- ordered ScAl₀.₇₅Ga₀.₂₅O₃ (#2): r2SCAN volume of the conventional unit cell (20 atoms) 189.3 Å³
- Ga₇PAs₆ (#119): HSE06 unit cell volume 631.6 Å³, number of formula units Z 2, volume per atom 22.56 Å³
- YInN₂ (#123): PBE unit cell volume 56.15 Å³, number of formula units Z 1
- calcite-type CoCO₃: PBEsol unit cell volume (hexagonal axes) 269.4 Å³, number of atoms in the cell 30, volume per atom 8.980 Å³